HISS gives BaRa3F8 (Pm-3m) a unit-cell volume of 254.1 Å³ and a number of atoms in the cell of 12.
PBE+D3 gives InGa2AlP4 (P-4m2) a unit-cell volume of 175.9 Å³ and a number of formula units Z of 1.
PBE+D3(BJ) gives SbB7P8 (Pmm2) a unit-cell volume of 256.8 Å³, a number of formula units Z of 1 and a volume per atom of 16.05 Å³.
SevenNet-0 (machine-learned potential) predicts that Ba2ZrTiO6 (P4mm) has a unit-cell volume of 144.7 Å³ and a number of atoms in the cell of 10.
GGA-PBE predicts that K2NaAlAs2 (Ibam) has a unit-cell volume (Z = 4) of 670.9 Å³.
PET-OMat-S (machine-learned potential) gives ZrNbMn2 (P4/mmm) a unit-cell volume (Z = 1) of 60.95 Å³ and a volume per atom of 15.24 Å³.
r2SCAN+D4 predicts that SeOClF (P21) has a unit-cell volume of 317.0 Å³ and a number of formula units Z of 4.
r2SCAN+rVV10 predicts that Cs2HgSiTe4 (C2/c) has a unit-cell volume of 2588 Å³ and a number of formula units Z of 8.
r²SCAN gives Fr2Pd3Se4 (Fmmm) a unit-cell volume (Z = 4) of 1100 Å³.
r2SCAN+U predicts that Ba4Mo3O10 (I4/mmm) has a unit-cell volume of 496.7 Å³ and a number of formula units Z of 2.
r²SCAN predicts that Sr3GeO5 (P4/ncc) has a unit-cell volume of 556.2 Å³ and a number of atoms in the cell of 36.
rev-vdW-DF2 gives N (C2/m) (remark: doubtful: two programs disagree under rev-vdW-DF2) a unit-cell volume (4 atoms) of 82.67 Å³.
PET-OMAD-S+D3(BJ) (machine-learned potential) predicts that SrPbPI (Pmm2) has a unit-cell volume (Z = 1) of 165.3 Å³.
MACE-MPA-0 (machine-learned potential) gives GeSi9 (I-4m2) a unit-cell volume of 413.6 Å³ and a number of formula units Z of 2.
r²SCAN gives YSc2Cu2 (Cmcm) a unit-cell volume of 400.2 Å³ and a number of atoms in the cell of 20.
r2SCAN+U gives CoV2O6 (P2_1/c) a unit-cell volume (18 atoms) of 185.4 Å³ and a volume per atom of 10.30 Å³.